Sn₃O₅ (P2/m) was studied in r2SCAN+rVV10, where its total spin moment equals 0.00 μB per formula unit. Within r2SCAN meta-GGA, BaAu₂S₂ (I4₁/amd) is found to have a magnetic moment of 0.00 μB/formula unit. Mg3Ta4O12F2 (P3) was studied in r2SCAN meta-GGA, where its magnetic moment per formula unit equals 0.00 μB. Within r2SCAN+D4, LiAlSi₂O₆ (I-4) is found to have a magnetic moment of 0.00 μB/formula unit. Within r2SCAN meta-GGA, Fe₂TeSO₈F₂ (C2) (remark: not the ground state) is found to have a net magnetic moment of 10.00 μB per formula unit. Within DFT (PBEsol), Ti4ZnBi2 (I4/mcm) is found to have a magnetic moment per formula unit of 0.00 μB. NaLa2Ti6Bi10 (Fmmm) was studied in r2SCAN+rVV10 (remark: the magnetic order is undecided), where its total magnetic moment equals 0.54 μB per formula unit. Within r2SCAN meta-GGA, Mg₂ZnNpO₆ (R3) is found to have a magnetic moment of 1.0 μB/formula unit.